Calculated properties

With r²SCAN, we obtain for Al2Au2CuSc2Zn (P-4m2) a zz component of the Sc electric-field-gradient tensor in its principal axis system of -0.46 ×10²¹ V/m², an asymmetry parameter η of the Sc EFG tensor of 0.89, an unsigned quadrupole coupling constant (QCC) of Sc of 2.47 MHz, a highest-frequency Sc NQR line of 0.485 MHz, a zz component of the Cu electric-field-gradient tensor in its principal axis system of -0.20 ×10²¹ V/m² and an asymmetry parameter η of the Cu EFG tensor of 0.00.

With r2SCAN+rVV10, we obtain for Ag4BrClI2 (I-42m) a zz component of the Ag electric-field-gradient tensor in its principal axis system of 7.33 ×10²¹ V/m², an asymmetry parameter η of the Ag EFG tensor of 0.14, a zz component of the I electric-field-gradient tensor in its principal axis system of -11.8 ×10²¹ V/m², an asymmetry parameter η of the I EFG tensor of 0.00, an unsigned quadrupole coupling constant (QCC) of I of 196 MHz and a highest-frequency I NQR line of 58.7 MHz.

With r²SCAN, we obtain for B2Ir5Mg2Rh (P4/mbm) a zz component of the Mg electric-field-gradient tensor in its principal axis system of -0.34 ×10²¹ V/m², an asymmetry parameter η of the Mg EFG tensor of 0.66, an unsigned quadrupole coupling constant (QCC) of Mg of 1.62 MHz, a highest-frequency Mg NQR line of 0.454 MHz, a zz component of the Rh electric-field-gradient tensor in its principal axis system of 4.27 ×10²¹ V/m² and an asymmetry parameter η of the Rh EFG tensor of 0.00.

Calculations on Al2AsNi9 (P4/mmm) with r²SCAN yield a zz component of the Al electric-field-gradient tensor in its principal axis system of -0.08 ×10²¹ V/m², an asymmetry parameter η of the Al EFG tensor of 0.00, an unsigned quadrupole coupling constant (QCC) of Al of 0.293 MHz, a highest-frequency Al NQR line of 0.088 MHz, a zz component of the As electric-field-gradient tensor in its principal axis system of 3.09 ×10²¹ V/m² and an asymmetry parameter η of the As EFG tensor of 0.00.